Simulation summary

We ran PBEsol on NiMn₃ (P4̄m2, #115) (lattice fixed to that of Mn₃Rh) and found that its DOS near E_F (about ±0.4 eV) is 1.194 states/eV per atom and its largest atomic spin magnetic moment is 2.383 μB.
When a cadmium dopant on a magnesium site in GaCu₂Y₃Mg₃ (P6̄2m, #189) (on 1 of 9 sublattice sites) is calculated with HSE06, the DOS near E_F (about ±0.4 eV) is 0.575 states/eV per atom.
When Mo substituting for Cr in CrWN2 (Cm) (1 in 8) is calculated with vdW-DF-cx, the DOS near E_F (about ±0.4 eV) is 0.484 states/eV per atom, the spin polarization P close to the Fermi level is 4.41 %, the total magnetization of the cell is 1.714 μB and the largest atomic spin magnetic moment is 2.421 μB.
When Fe₂SrBa₃Se₉ (P3m1, #156) is calculated with PBEsol (remark: not the ground state), the DOS near E_F (about ±0.4 eV) is 0.693 states/eV per atom and the largest atomic spin magnetic moment is 2.753 μB.
We ran PBEsol on MoSe₂F (R3̄m, #166) (remark: doubtful: the cell's symmetry or starting geometry may have kept it from a lower structure) and found that its DOS near E_F (about ±0.4 eV) is 0.504 states/eV per atom.
We ran PBEsol on a two-dimensional (2D) nanosheet of Sc₂PTe₂ and found that its DOS near E_F (about ±0.4 eV) is 0.509 states/eV per atom.
When HfTaPt10 (C2/m) is calculated with MS0, the DOS near E_F (about ±0.4 eV) is 0.745 states/eV per atom.
When Ni₈LaCa₃ (R3m, #160) is calculated with r2SCAN+rVV10, the DOS near E_F (about ±0.4 eV) is 0.757 states/eV per atom.